First-principles data

HSE06 predicts that the (101) face of chalcopyrite MgGeP₂ (top layer half a layer of P, then Mg, from the bulk band edges) has a surface electron affinity χ of 3.01 eV.

HSE06 predicts that the (311) surface of CaMnF6 (Fm-3m) (ending in F over half a plane of Ca and 2 F, from the bulk band edges) has a surface electron affinity χ of 5.55 eV.

HSE06 gives the (100) face of In₂AlPSb₂ (I4̄m2) (4.4 Å slab) a surface electron affinity χ of 3.72 eV.

r2SCAN predicts that the (010) surface of KAuCdS2 (P2/c) (5.3 Å film) has a surface electron affinity χ of 2.56 eV.

r2SCAN gives the (001) face of Mg₂GeSi₂O₈ (C2/m) (22.9 Å slab) a surface electron affinity χ of 3.69 eV.

HSE06 predicts that the (011̄2) face of AgBiS₂ (R3̄m) (top layer half a layer of S, then AgBi, from the bulk band edges) has a surface electron affinity χ of 4.47 eV.

r2SCAN predicts that the (112) face of Cs₂CuF₆ (I4/mmm) (top layer 2 F, then Cs₂CuF₂, from the bulk band edges) has a surface electron affinity χ of 7.58 eV.

r²SCAN+rVV10 gives the (100) face of ThSe₂ (Pnma) (top layer Se, then Se, from the bulk band edges) a surface electron affinity χ of 5.35 eV.